Simulation summary

Crystal; Symmetry; Functional; Result
F7MoNa3; Cm, monoclinic; r²SCAN+U; "nearest neighbours (Mo–F) 1.99 Å; nearest neighbours (Na–F) 2.22 Å"
Ag4Ga2Mg3; C2/m, monoclinic; r²SCAN; "nearest neighbours (Ag–Ga) 2.65 Å; nearest neighbours (Mg–Ag) 2.82 Å"
C3H4N4O2; P21/c; r²SCAN+rVV10; "nearest neighbours (H–O) 1.01 Å; nearest neighbours (H–N) 1.04 Å; nearest neighbours (C–H) 1.09 Å; nearest neighbours (C–O) 1.21 Å; nearest neighbours (N–N) 1.29 Å; nearest neighbours (C–N) 1.33 Å"
AsNi6Sn; P4/mmm, tetragonal; r²SCAN; "nearest neighbours (Ni–As) 2.49 Å; nearest neighbours (Ni–Ni) 2.49 Å; nearest neighbours (Ni–Sn) 2.56 Å"
GaS2; P-1, triclinic; r²SCAN+rVV10; "nearest neighbours (S–S) 2.11 Å; nearest neighbours (Ga–S) 2.20 Å"
C2H9ClFeN3O3S; P-1, triclinic; r²SCAN+rVV10; nearest neighbours (H–Cl) 2.11 Å
Pr2(C2O4)3·6H2O; P2_1/c, monoclinic; r²SCAN+rVV10; "nearest neighbours (H–O) 0.98 Å; nearest neighbours (C–O) 1.24 Å; nearest neighbours (Pr–O) 2.44 Å"
Rh2Si2Zr; P2_1/m, monoclinic; r²SCAN; "nearest neighbours (Rh–Si) 2.25 Å; nearest neighbours (Zr–Si) 2.90 Å"
Ca2Pt; Fm-3m, cubic; r²SCAN; nearest neighbours (Ca–Pt) 3.00 Å
SrPdInGa; R3m; r²SCAN; "nearest neighbours (Pd–Ga) 2.59 Å; nearest neighbours (Pd–In) 2.80 Å; nearest neighbours (Sr–Ga) 3.32 Å"
Am2Ca4Cl4Cu3O8; I4/mmm, tetragonal; r²SCAN+U+rVV10; "nearest neighbours (Cu–O) 1.94 Å; nearest neighbours (Am–O) 2.31 Å; nearest neighbours (Ca–O) 2.47 Å; nearest neighbours (Cu–Cl) 2.71 Å"
Cd2Cl4Cs3F3; Imm2, orthorhombic; r²SCAN+rVV10; "nearest neighbours (Cd–F) 2.24 Å; nearest neighbours (Cd–Cl) 2.60 Å; nearest neighbours (Cs–F) 3.20 Å; nearest neighbours (Cs–Cl) 3.31 Å"
AuIn4Pd2; R-3m, rhombohedral; r²SCAN; "nearest neighbours (Pd–In) 2.71 Å; nearest neighbours (Pd–Au) 2.78 Å"
RuSr2Zn6; P-3m1, trigonal; r²SCAN; "nearest neighbours (Ru–Zn) 2.57 Å; nearest neighbours (Sr–Zn) 3.15 Å"
Se8SnTa4; P6_3/mmc, hexagonal; r²SCAN; "nearest neighbours (Ta–Se) 2.57 Å; nearest neighbours (Sn–Se) 2.96 Å"
O3RhY; Pnma, orthorhombic; r²SCAN; "nearest neighbours (Rh–O) 2.04 Å; nearest neighbours (Y–O) 2.22 Å"
Bi2Se2Te; R3m, rhombohedral; r²SCAN+rVV10; "nearest neighbours (Bi–Se) 2.87 Å; nearest neighbours (Bi–Te) 3.02 Å"
Al5HfMnNi; I4mm, tetragonal; r²SCAN; "nearest neighbours (Ni–Al) 2.48 Å; nearest neighbours (Mn–Al) 2.51 Å; nearest neighbours (Hf–Al) 2.82 Å"
Li3Se8Y3Zr; R-3m, rhombohedral; r²SCAN; "nearest neighbours (Zr–Se) 2.72 Å; nearest neighbours (Li–Se) 2.82 Å; nearest neighbours (Y–Se) 2.85 Å"
Ga3V4Zn; Pmna, orthorhombic; r²SCAN; "nearest neighbours (V–Ga) 2.65 Å; nearest neighbours (V–Zn) 2.66 Å"
F11LaZr2; Ibam, orthorhombic; r²SCAN; "nearest neighbours (Zr–F) 2.03 Å; nearest neighbours (La–F) 2.42 Å"
SrYAuTe2Se; Cmcm; r²SCAN+rVV10; "nearest neighbours (Au–Se) 2.67 Å; nearest neighbours (Au–Te) 2.73 Å; nearest neighbours (Y–Se) 2.94 Å; nearest neighbours (Sr–Se) 3.15 Å"
CaCl4Ra; P2/c, monoclinic; r²SCAN+rVV10; "nearest neighbours (Ca–Cl) 2.66 Å; nearest neighbours (Ra–Cl) 3.15 Å"
VHSe; P21/m; r²SCAN+rVV10; "nearest neighbours (V–H) 1.82 Å; nearest neighbours (V–Se) 2.39 Å"
BrIN2Sr4; R-3m, rhombohedral; r²SCAN+rVV10; "nearest neighbours (Sr–N) 2.64 Å; nearest neighbours (Sr–Br) 3.24 Å; nearest neighbours (Sr–I) 3.42 Å"
Cl6OS8Ti4; C2/c, monoclinic; r²SCAN+rVV10; "nearest neighbours (Ti–O) 2.01 Å; nearest neighbours (S–S) 2.04 Å; nearest neighbours (Ti–Cl) 2.21 Å"
Pd2Pt8Sb; C2/m, monoclinic; r²SCAN; "nearest neighbours (Pd–Pt) 2.75 Å; nearest neighbours (Pt–Pt) 2.75 Å; nearest neighbours (Pt–Sb) 2.76 Å"
O8RbRe2Tl; P-3m1, trigonal; r²SCAN+rVV10; "nearest neighbours (Re–O) 1.73 Å; nearest neighbours (Tl–O) 2.78 Å; nearest neighbours (Rb–O) 2.89 Å"
Fr2S3U; C2/m, monoclinic; r²SCAN+rVV10; "nearest neighbours (U–S) 2.75 Å; nearest neighbours (Fr–S) 3.31 Å"
Ag6Au12Pd; R-3, rhombohedral; r²SCAN; "nearest neighbours (Au–Au) 2.87 Å; nearest neighbours (Pd–Au) 2.87 Å; nearest neighbours (Ag–Ag) 2.88 Å"
FeRhS4; P21/c; r²SCAN; "nearest neighbours (S–S) 2.20 Å; nearest neighbours (Fe–S) 2.25 Å; nearest neighbours (Rh–S) 2.37 Å"
CaGaPt; P6_3/mmc, hexagonal; r²SCAN; "nearest neighbours (Pt–Ga) 2.50 Å; nearest neighbours (Ca–Pt) 3.17 Å"